First-principles data

## Bi2CoZr6 in P-62m, No. 189
DFT-r2SCAN results
unit cell volume (Z = 1): 198.5 Å³
volume per atom: 22.06 Å³

## ordered Sc0.75In0.25N in P2/m, No. 10
PET-OMat-S+D3(BJ) (machine-learned potential) results
unit cell volume (16 atoms): 185.6 Å³

## C2LiO6Sc in R-3, No. 148
DFT-r2SCAN results
unit cell volume (hexagonal axes): 294.6 Å³
number of formula units Z: 3

## CoNi2Mn in R-3m
DFT-r2SCAN results
unit cell volume (hexagonal axes, Z = 3): 137.4 Å³

## CdCsF6Sc in P312, No. 149
DFT-PBEsol results
unit cell volume (Z = 1): 181.5 Å³

## Br2Co15La2 in P-3, No. 147
DFT-PBE results
unit cell volume (Z = 1): 328.3 Å³
volume per atom: 17.28 Å³

## ClK3Te in Pnma, No. 62
r2SCAN+rVV10 results
unit cell volume (Z = 4): 762.6 Å³

## AlGaIn4Sc6 in I4/mmm, No. 139
vdW-DF-cx results
unit cell volume (Z = 2): 494.6 Å³

## Ga2In2SSe3 in P3m1, No. 156
PET-OMAD-S+D3(BJ) (machine-learned potential) results
unit cell volume: 195.5 Å³
number of atoms in the cell: 8

## antifluorite K2Te
PET-MAD-S 1.6 (machine-learned potential) results
unit cell volume (12 atoms): 541.9 Å³

## GaNi12Si3 in P4/mmm, No. 123
DFT-r2SCAN results
unit cell volume (16 atoms): 169.1 Å³

## Ag2CoCuIn2 in P3m1, No. 156
DFT-PBEsol results
unit cell volume: 96.17 Å³
number of atoms in the cell: 6
volume per atom: 16.03 Å³

## CGa2Ti6 in P4/mmm, No. 123
MACE-MPA-0 (machine-learned potential) results
unit cell volume: 135.4 Å³
number of formula units Z: 1

## FeInO8Ta2 in Cm, No. 8
DFT-PBEsol results
unit cell volume: 325.6 Å³
number of formula units Z: 2

## Sr4Zn in I4/mmm, No. 139
PET-OMAD-S (machine-learned potential) results
unit cell volume (10 atoms): 418.2 Å³

## Au3In in P4/mmm
r2SCAN+SOC results
unit cell volume: 75.04 Å³
number of formula units Z: 1
volume per atom: 18.76 Å³

## InMgRhTi in F-43m, No. 216
TM results
unit cell volume: 263.5 Å³
number of formula units Z: 4

## CaGeH6 in R-3, No. 148
DFT-PBEsol results
unit cell volume (hexagonal axes): 227.5 Å³
number of atoms in the cell: 24

## FeGeNi2 in Fm-3m, No. 225
DFT-HSE06 results
unit cell volume (Z = 4): 188.4 Å³

## FeMnRu4Ta2 in I4/mmm, No. 139
DFT-PBEsol results
unit cell volume (Z = 2): 227.0 Å³

## CaMoN2 in P63/mmc, No. 194
DFT-r2SCAN results
unit cell volume: 89.79 Å³
number of atoms in the cell: 8
volume per atom: 11.22 Å³

## B4IrTa4 in C2/m, No. 12
DFT-PBE results
unit cell volume (Z = 4): 422.3 Å³
volume per atom: 11.73 Å³

## Al2As6BGaIn2 in Cm, No. 8
PET-OMat-S+D3(BJ) (machine-learned potential) results
unit cell volume: 547.0 Å³
number of formula units Z: 2

## PbMoSe4 in I41/a
DFT-PBEsol results
unit cell volume (24 atoms): 659.5 Å³